Task: estimate the r²SCAN result for orthorhombic Sn$_2$Zn$_3$Rb$_2$S$_8$ in Cccm, No. 66.
Answer: unit-cell volume 1819 Å³ and number of formula units Z 4

Task: estimate the r²SCAN result for TlCrTeO6 in P-31c.
Answer: cell volume V (Z = 2) 216.9 Å³

Q: What does MACE-MPA-0 (machine-learned potential) give for guyanaite (HCrO$_2$) in Pmn2$_1$, No. 31 (remark: not the ground state)?
A: The volume of the conventional unit cell (Z = 2) is 65.22 Å³ and the volume per atom is 8.152 Å³.

Q: What does rigid-ion Morse (force field) give for cubic Ba$_2$SiGeO$_6$ in Fm$\bar{3}$m, No. 225?
A: The unit cell volume (40 atoms) is 466.7 Å³ and the volume per atom is 11.67 Å³.

Task: estimate the WC result for W6CdSiSe6 in P-6.
Answer: unit cell volume 264.4 Å³ and number of formula units Z 1

Q: What does r²SCAN give for SrHf(PO4)2 in C2/c?
A: The volume of the conventional unit cell (Z = 4) is 665.8 Å³.

Task: estimate the RPBE result for cubic Cs$_3$SF in Pm$\bar{3}$m, No. 221.
Answer: unit cell volume (Z = 1) 197.6 Å³

Q: What does GGA-PBEsol give for trigonal Pb$_2$SrSi$_2$ in P$\bar{3}$m1, No. 164?
A: The unit cell volume is 139.7 Å³, the number of atoms in the cell is 5 and the volume per atom is 27.95 Å³.